r2SCAN predicts that Zr2TiCo3Cu6 (Fmmm) (-0.8% biaxial strain in the (001) plane) has a longest distance from Ti to its first shell of neighbours of 2.683 Å and a strain normal to the (001) plane of 1.109 %.
r2SCAN+D3(BJ) gives C$_{5}$H$_{5}$Cl$_{3}$Ti (P2$_{1}$/m) (under 1.5 GPa pressure) a longest distance from Ti to its first shell of neighbours of 2.341 Å and a change in volume of -9.348 %.